Formula & Symmetry & Theory & Remark & Result \\
\hline
Co2Ni2Pt7 & #2 & r²SCAN & - & energy above hull 29 meV/atom; cohesive energy 5.43 eV/atom; states at Fermi level 0.79 per eV per atom; unenhanced Sommerfeld coefficient 20.5 mJ/(mol K²); density 17.35 g/cm³; formation energy with spin-orbit coupling -0.101 eV/atom \\
Mg7In6 & #166 & r²SCAN & - & energy above hull 120 meV/atom; cohesive energy 2.04 eV/atom; states at Fermi level 0.41 per eV per atom; unenhanced Sommerfeld coefficient 12.5 mJ/(mol K²); density 4.60 g/cm³ \\
Hf2CoP2 & #194 & r²SCAN & - & energy above hull 61 meV/atom; cohesive energy 6.02 eV/atom; states at Fermi level 0.26 per eV per atom; unenhanced Sommerfeld coefficient 3.05 mJ/(mol K²); density 10.28 g/cm³; formation energy with spin-orbit coupling -1.169 eV/atom \\
Mg2Cu4Zn3 & #12 & r²SCAN & - & energy above hull 102 meV/atom; cohesive energy 2.67 eV/atom; states at Fermi level 0.25 per eV per atom; unenhanced Sommerfeld coefficient 5.31 mJ/(mol K²); density 6.69 g/cm³ \\
HoIrSn & #189 & r²SCAN & 4f levels left out & energy above hull 0.0 meV/atom; states at Fermi level 0.62 per eV per atom; unenhanced Sommerfeld coefficient 4.35 mJ/(mol K²); density 12.7 g/cm³; formation energy with spin-orbit coupling -0.945 eV/atom \\
Ca2Rh5Ga4 & #69 & r²SCAN & - & energy above hull 54 meV/atom; cohesive energy 4.57 eV/atom; states at Fermi level 0.55 per eV per atom; unenhanced Sommerfeld coefficient 14.2 mJ/(mol K²); density 7.25 g/cm³ \\
MoZnGa2 & I4/mmm & r²SCAN & - & energy above hull 2 meV/atom; cohesive energy 3.35 eV/atom; states at Fermi level 0.09 per eV per atom; unenhanced Sommerfeld coefficient 0.84 mJ/(mol K²); density 8.57 g/cm³ \\
ScCo5P3 & #62 & r²SCAN & - & energy above hull 0.0 meV/atom; cohesive energy 4.99 eV/atom; states at Fermi level 0.27 per eV per atom; unenhanced Sommerfeld coefficient 5.76 mJ/(mol K²); density 6.95 g/cm³ \\
SrBi2F11 & #72 & r²SCAN & - & energy above hull 55 meV/atom; cohesive energy 3.68 eV/atom; states at Fermi level 0.23 per eV per atom; unenhanced Sommerfeld coefficient 7.7 mJ/(mol K²); density 4.99 g/cm³; formation energy with spin-orbit coupling -2.450 eV/atom \\
Ni2MnIn & #225 & r²SCAN & - & energy above hull 49 meV/atom; cohesive energy 3.94 eV/atom; states at Fermi level 0.83 per eV per atom; unenhanced Sommerfeld coefficient 7.80 mJ/(mol K²); density 8.71 g/cm³ \\
ordered BaMg2.5Zn1.5 & #72 & r²SCAN & - & energy above hull 59 meV/atom; cohesive energy 1.80 eV/atom; states at Fermi level 0.58 per eV per atom; unenhanced Sommerfeld coefficient 6.80 mJ/(mol K²); density 3.57 g/cm³ \\
Ba2PdIn7 & #115 & r²SCAN & - & energy above hull 50 meV/atom; cohesive energy 3.02 eV/atom; states at Fermi level 0.45 per eV per atom; unenhanced Sommerfeld coefficient 10.5 mJ/(mol K²); density 6.85 g/cm³ \\
Sr3Ni2Zn2P4 & #164 & r²SCAN & - & energy above hull 52 meV/atom; cohesive energy 3.72 eV/atom; states at Fermi level 0.39 per eV per atom; unenhanced Sommerfeld coefficient 10.1 mJ/(mol K²); density 4.78 g/cm³ \\
ordered Ba0.5Ca0.5Au & #38 & r²SCAN & - & energy above hull 47 meV/atom; cohesive energy 3.51 eV/atom; states at Fermi level 0.65 per eV per atom; unenhanced Sommerfeld coefficient 3.08 mJ/(mol K²); density 8.01 g/cm³; formation energy with spin-orbit coupling -0.771 eV/atom \\
BaNiAs2 & Cmcm & r²SCAN & - & energy above hull 33 meV/atom; cohesive energy 3.91 eV/atom; states at Fermi level 0.36 per eV per atom; unenhanced Sommerfeld coefficient 3.44 mJ/(mol K²); density 6.64 g/cm³ \\
Y8GeTe4S3 & #166 & r2SCAN+rVV10 & - & energy above hull 24 meV/atom; cohesive energy 5.46 eV/atom; states at Fermi level 0.41 per eV per atom; unenhanced Sommerfeld coefficient 15.4 mJ/(mol K²); density 5.68 g/cm³; formation energy with spin-orbit coupling -1.826 eV/atom \\